First-principles data

At the PBEsol level, the neutral Va(Au) defect in AuPd in Pmma, No. 51 (32 atoms/cell) shows a DOS near EF (about ±0.4 eV) of 0.999 states/eV per atom.
At the r2SCAN+rVV10 level, amorphous Ge–Te (15 at.% Ge and 85 at.% Te) (remark: a learned potential made the glass) shows a static dielectric constant of 39.5.
According to BLYP, V3S4 in C2/m has a net magnetization of 0.3 Bohr magnetons per atom.
According to PBEsol, InSb₂Se in P4/mmm, No. 123 has a modulus of rigidity of 23 GPa and a Young's modulus of 62 GPa.
At the r2SCAN level, Ca2Ag2Sn in C2/c shows a free-carrier plasma frequency of 2.16 eV, a vF,rms of 4.35 ×10⁵ m/s, a product of resistivity and mean free path of 49.4 ×10⁻¹⁶ Ω m², a minimum unscreened plasma frequency of 1.86 eV, a max. plasma freq. of 2.51 eV and a ρλ product along the best axis of 39.6 ×10⁻¹⁶ Ω m².
At the r2SCAN level, RhFe₂ in P4/mmm, No. 123 shows a 400–700 nm absorption cross section per volume of a sphere in water in the small-particle limit of 10 μm²/μm³ and a 700–1350 nm absorption cross section per volume of a sphere in water in the small-particle limit of 5.1 μm²/μm³.
According to r2SCAN+rVV10, NpYK₂S₄ in P2/m, No. 10 has an atomic volume of 26 Å^3/atom.
At the r2SCAN level, Gd2Zn2O5 in Pnma shows a calculated Eg^dir of 2.39 eV.
According to r2SCAN+rVV10, bulk Janus 2H-MoSeS has an atomic volume of 19 Å^3/atom.
At the HSE06+D3 level, the neutral Va(Se) defect in WSe₂ in P6₃/mmc, No. 194 shows a vacancy-induced change in total magnetic moment of 0.00 Bohr magnetons.
At the r2SCAN level, a (111)-oriented Sn₇Mn₈La₂₁C₁₂ surface in Fm3̄m, No. 225 (outermost layer La, subsurface Mn) shows a work function Φ of 2.4 eV.
According to r2SCAN+rVV10 shifted to the HSE06 gap, C₂₆H₂₈N₄O₁₀ in P1̄, No. 2 has a static refractive index n(0) of 1.79, an optical permittivity ε_opt of 3.21, an index of refraction n for 589 nm light of 1.91, a Δn (long-wavelength limit) of 0.353, an optical anisotropy Δn (589 nm) of 0.551 and a direct optical absorption onset E_onset at 1 μm⁻¹ of 2.61 eV.
According to r2SCAN, the (001) surface of CrTaF6 in I4/mmm (ending in F over CrTaF4, from the bulk band edges) has a valence band maximum below the vacuum level of 4.2 eV.
According to r2SCAN, YAgZn4 in P6/mmm has an elastic stiffness constant C11 of 159 GPa, an elastic stiffness constant C12 of 57.8 GPa, an elastic stiffness constant C13 of 62.3 GPa, an elastic stiffness constant C33 of 97.7 GPa and an elastic stiffness constant C44 of 33.3 GPa.
At the HSE06 level, MnCl₂ in P2₁, No. 4 (lattice parameters set to CrCl₂ values) shows a calculated bandgap energy of 4.8 eV.
At the HSE06+SOC level, Hg0.125Zn0.6875Cd0.1875S0.3125Se0.6875/Ge on Ge(110) shows a band offset VBM(Hg₀.₁₂₅Zn₀.₆₈₇₅Cd₀.₁₈₇₅S₀.₃₁₂₅Se₀.₆₈₇₅) − VBM(Ge) of -1.465 eV, a calculated energy gap of Hg₀.₁₂₅Zn₀.₆₈₇₅Cd₀.₁₈₇₅S₀.₃₁₂₅Se₀.₆₈₇₅ of 1.823 eV and a calculated energy gap of Ge of 0.716 eV.